{"formula": "Ca2Pt3InGa4", "sg": "P-4m2", "xc": "r²SCAN", "field gradient Vzz (Ca) [×10²¹ V/m²]": 1.70, "field gradient's asymmetry (Ca)": 0.14, "quadrupole coupling size (Ca) [MHz]": 1.68, "highest NQR line (Ca) [MHz]": 0.359, "field gradient Vzz (In) [×10²¹ V/m²]": -2.86, "field gradient's asymmetry (In)": 0.00}
{"formula": "Hf2FeNi", "sg": "P4/mmm", "xc": "r²SCAN", "field gradient Vzz (Ni) [×10²¹ V/m²]": -0.40, "field gradient's asymmetry (Ni)": 0.00, "quadrupole coupling size (Ni) [MHz]": 1.57, "highest NQR line (Ni) [MHz]": 0.783}
{"formula": "Fr2AgBiF6", "sg": "Fm-3m", "xc": "r²SCAN", "field gradient Vzz (Fr) [×10²¹ V/m²]": 0.00, "field gradient Vzz (Ag) [×10²¹ V/m²]": 0.00, "field gradient Vzz (Bi) [×10²¹ V/m²]": 0.00, "field gradient Vzz (F) [×10²¹ V/m²]": 6.58, "field gradient's asymmetry (F)": 0.00}
{"formula": "K4La3CeS8", "sg": "R-3m", "xc": "r2SCAN+rVV10", "field gradient Vzz (La) [×10²¹ V/m²]": 5.86, "field gradient's asymmetry (La)": 0.08, "quadrupole coupling size (La) [MHz]": 29.2, "highest NQR line (La) [MHz]": 6.26}
{"formula": "Ba3Al2Bi4", "sg": "C2/c", "xc": "r2SCAN+rVV10", "field gradient Vzz (Al) [×10²¹ V/m²]": -0.63, "field gradient's asymmetry (Al)": 0.54, "quadrupole coupling size (Al) [MHz]": 2.23, "highest NQR line (Al) [MHz]": 0.636}
{"formula": "cubic perovskite BaRuO3", "sg": "Pm-3m", "xc": "r²SCAN", "field gradient Vzz (Ba) [×10²¹ V/m²]": 0.00, "field gradient Vzz (Ru) [×10²¹ V/m²]": 0.00, "field gradient Vzz (O) [×10²¹ V/m²]": 11.5, "field gradient's asymmetry (O)": 0.00, "quadrupole coupling size (O) [MHz]": 7.09, "highest NQR line (O) [MHz]": 2.13}
{"formula": "CsAc(TeO3)2", "sg": "C2/c", "xc": "r²SCAN", "field gradient Vzz (Cs) [×10²¹ V/m²]": -11.4, "field gradient's asymmetry (Cs)": 0.30, "quadrupole coupling size (Cs) [MHz]": 0.949, "highest NQR line (Cs) [MHz]": 0.202, "field gradient Vzz (Ac) [×10²¹ V/m²]": 20.5, "field gradient's asymmetry (Ac)": 0.85}
{"formula": "La2MgN2I2", "sg": "I4/mmm", "xc": "r2SCAN+rVV10", "field gradient Vzz (I) [×10²¹ V/m²]": 2.92, "field gradient's asymmetry (I)": 0.00, "quadrupole coupling size (I) [MHz]": 48.5, "highest NQR line (I) [MHz]": 14.6}
{"formula": "RbTlBe2F6", "sg": "Imma", "xc": "r²SCAN", "field gradient Vzz (Rb) [×10²¹ V/m²]": -3.55, "field gradient's asymmetry (Rb)": 0.66, "quadrupole coupling size (Rb) [MHz]": 11.5, "highest NQR line (Rb) [MHz]": 6.14, "field gradient Vzz (Tl) [×10²¹ V/m²]": -3.15, "field gradient's asymmetry (Tl)": 0.13}
{"formula": "C12H10Mn2N4O10", "sg": "P2_1/c", "xc": "r2SCAN+rVV10", "field gradient Vzz (Mn) [×10²¹ V/m²]": -1.99, "field gradient's asymmetry (Mn)": 0.88, "quadrupole coupling size (Mn) [MHz]": 15.9, "highest NQR line (Mn) [MHz]": 4.28}
{"formula": "CaYCo4P4", "sg": "P4/mmm", "xc": "r²SCAN", "field gradient Vzz (Ca) [×10²¹ V/m²]": -0.87, "field gradient's asymmetry (Ca)": 0.00, "quadrupole coupling size (Ca) [MHz]": 0.859, "highest NQR line (Ca) [MHz]": 0.184, "field gradient Vzz (Y) [×10²¹ V/m²]": -2.33, "field gradient's asymmetry (Y)": 0.00}
{"formula": "C13H6F5NO2", "sg": "P-1", "xc": "r2SCAN+rVV10", "field gradient Vzz (N) [×10²¹ V/m²]": -7.04, "field gradient's asymmetry (N)": 0.30, "quadrupole coupling size (N) [MHz]": 3.48, "highest NQR line (N) [MHz]": 2.87}
{"formula": "LaCe2Rh2Pd2Si4", "sg": "Immm", "xc": "r²SCAN", "field gradient Vzz (La) [×10²¹ V/m²]": 4.13, "field gradient's asymmetry (La)": 0.30, "quadrupole coupling size (La) [MHz]": 20.6, "highest NQR line (La) [MHz]": 4.37, "field gradient Vzz (Rh) [×10²¹ V/m²]": -1.34, "field gradient's asymmetry (Rh)": 0.19}
{"formula": "Ti2CTe", "sg": "P6_3/mmc", "xc": "r²SCAN", "field gradient Vzz (Te) [×10²¹ V/m²]": 1.38, "field gradient's asymmetry (Te)": 0.00}
{"formula": "Ag2PO4", "sg": "Fddd", "xc": "r²SCAN", "field gradient Vzz (Ag) [×10²¹ V/m²]": -2.94, "field gradient's asymmetry (Ag)": 0.69, "field gradient Vzz (P) [×10²¹ V/m²]": 0.31, "field gradient's asymmetry (P)": 0.02, "field gradient Vzz (O) [×10²¹ V/m²]": -7.63, "field gradient's asymmetry (O)": 0.91}
{"formula": "Li2Mn(SO4)2·2H2O", "sg": "P2_1/c", "xc": "r2SCAN+U+rVV10", "field gradient Vzz (Li) [×10²¹ V/m²]": 0.075, "field gradient's asymmetry (Li)": 0.37, "quadrupole coupling size (Li) [MHz]": 0.072, "highest NQR line (Li) [MHz]": 0.037, "field gradient Vzz (Mn) [×10²¹ V/m²]": 1.88, "field gradient's asymmetry (Mn)": 0.94}
{"formula": "Y2WIr3", "sg": "P6_3/mmc", "xc": "r²SCAN", "field gradient Vzz (Y) [×10²¹ V/m²]": 3.25, "field gradient's asymmetry (Y)": 0.00, "field gradient Vzz (W) [×10²¹ V/m²]": -27.8, "field gradient's asymmetry (W)": 0.00}
{"formula": "RbSnIO6", "sg": "P6_322", "xc": "r²SCAN", "field gradient Vzz (I) [×10²¹ V/m²]": 2.77, "field gradient's asymmetry (I)": 0.00, "quadrupole coupling size (I) [MHz]": 46.1, "highest NQR line (I) [MHz]": 13.8, "field gradient Vzz (O) [×10²¹ V/m²]": 13.9, "field gradient's asymmetry (O)": 0.52}
{"formula": "Hf2Zr3Ni2", "sg": "C2/m", "xc": "r²SCAN", "field gradient Vzz (Hf) [×10²¹ V/m²]": -4.96, "field gradient's asymmetry (Hf)": 0.90, "quadrupole coupling size (Hf) [MHz]": 405, "highest NQR line (Hf) [MHz]": 79.2, "field gradient Vzz (Ni) [×10²¹ V/m²]": 5.76, "field gradient's asymmetry (Ni)": 0.48}
{"formula": "CsRbMgPb", "sg": "P2_1/m", "xc": "r²SCAN", "field gradient Vzz (Pb) [×10²¹ V/m²]": 11.2, "field gradient's asymmetry (Pb)": 0.18}
{"formula": "SrIrV2O8", "sg": "P-3m1", "xc": "r²SCAN", "field gradient Vzz (Sr) [×10²¹ V/m²]": -9.90, "field gradient's asymmetry (Sr)": 0.06, "quadrupole coupling size (Sr) [MHz]": 73.0, "highest NQR line (Sr) [MHz]": 12.2, "field gradient Vzz (V) [×10²¹ V/m²]": -0.82, "field gradient's asymmetry (V)": 0.61}
{"formula": "LiYbAlCl6", "sg": "P-31c", "xc": "r²SCAN", "field gradient Vzz (Li) [×10²¹ V/m²]": 0.008, "field gradient's asymmetry (Li)": 0.00, "quadrupole coupling size (Li) [MHz]": 0.0074, "highest NQR line (Li) [MHz]": 0.0037, "field gradient Vzz (Yb) [×10²¹ V/m²]": -3.14, "field gradient's asymmetry (Yb)": 0.00}
{"formula": "Cu2AuAsS4", "sg": "I-42m", "xc": "r²SCAN", "field gradient Vzz (Cu) [×10²¹ V/m²]": -1.30, "field gradient's asymmetry (Cu)": 0.00, "quadrupole coupling size (Cu) [MHz]": 6.94, "highest NQR line (Cu) [MHz]": 3.47, "field gradient Vzz (As) [×10²¹ V/m²]": 0.03, "field gradient Vzz (S) [×10²¹ V/m²]": 17.7}
{"formula": "Li2Ba3PaO6", "sg": "P-3m1", "xc": "r²SCAN", "field gradient Vzz (Li) [×10²¹ V/m²]": 0.36, "field gradient's asymmetry (Li)": 0.00, "quadrupole coupling size (Li) [MHz]": 0.348, "highest NQR line (Li) [MHz]": 0.174, "field gradient Vzz (O) [×10²¹ V/m²]": -2.79, "field gradient's asymmetry (O)": 0.09}
{"formula": "CuCdZnF6", "sg": "C2/c", "xc": "r2SCAN+U", "field gradient Vzz (Cu) [×10²¹ V/m²]": 29.5, "field gradient's asymmetry (Cu)": 0.06, "quadrupole coupling size (Cu) [MHz]": 157, "highest NQR line (Cu) [MHz]": 78.5, "field gradient Vzz (Cd) [×10²¹ V/m²]": 4.73, "field gradient's asymmetry (Cd)": 0.22}
{"formula": "BaFe2AmO5", "sg": "P4/mmm", "xc": "r2SCAN+U", "field gradient Vzz (Ba) [×10²¹ V/m²]": 8.51, "field gradient's asymmetry (Ba)": 0.08, "quadrupole coupling size (Ba) [MHz]": 48.6, "highest NQR line (Ba) [MHz]": 24.3, "field gradient Vzz (Fe) [×10²¹ V/m²]": -2.00, "field gradient's asymmetry (Fe)": 0.32}
{"formula": "SrSb2Se4", "sg": "Cmcm", "xc": "r2SCAN+rVV10", "field gradient Vzz (Sr) [×10²¹ V/m²]": 4.94, "field gradient's asymmetry (Sr)": 0.23, "quadrupole coupling size (Sr) [MHz]": 36.4, "highest NQR line (Sr) [MHz]": 6.05, "field gradient Vzz (Sb) [×10²¹ V/m²]": -4.44, "field gradient's asymmetry (Sb)": 0.14}
{"formula": "telluronevskite (Bi3TeSe2)", "sg": "P-3m1", "xc": "r2SCAN+rVV10", "field gradient Vzz (Te) [×10²¹ V/m²]": -1.26, "field gradient's asymmetry (Te)": 0.00}
{"formula": "tumchaite (Na2ZrSi4O11·2H2O)", "xc": "r²SCAN", "field gradient Vzz (Na) [×10²¹ V/m²]": 1.05, "field gradient's asymmetry (Na)": 0.26, "quadrupole coupling size (Na) [MHz]": 2.63, "highest NQR line (Na) [MHz]": 1.33, "field gradient Vzz (Zr) [×10²¹ V/m²]": 5.89, "field gradient's asymmetry (Zr)": 0.61}
{"formula": "ordered K0.5Li0.5FeBr4", "sg": "P-3", "xc": "r2SCAN+U+rVV10", "field gradient Vzz (K) [×10²¹ V/m²]": -0.146, "field gradient's asymmetry (K)": 0.11, "quadrupole coupling size (K) [MHz]": 0.213, "highest NQR line (K) [MHz]": 0.107, "field gradient Vzz (Li) [×10²¹ V/m²]": 0.00, "field gradient Vzz (Fe) [×10²¹ V/m²]": 0.143}
{"formula": "VPd6Pt2", "sg": "Fmmm", "xc": "r²SCAN", "field gradient Vzz (V) [×10²¹ V/m²]": 1.46, "field gradient's asymmetry (V)": 0.80, "quadrupole coupling size (V) [MHz]": 1.84, "highest NQR line (V) [MHz]": 0.367}
{"formula": "SrCrF5", "sg": "C2/c", "xc": "r2SCAN+U", "field gradient Vzz (Sr) [×10²¹ V/m²]": -2.97, "field gradient's asymmetry (Sr)": 0.83, "quadrupole coupling size (Sr) [MHz]": 21.9, "highest NQR line (Sr) [MHz]": 3.44, "field gradient Vzz (Cr) [×10²¹ V/m²]": 6.28, "field gradient's asymmetry (Cr)": 0.91}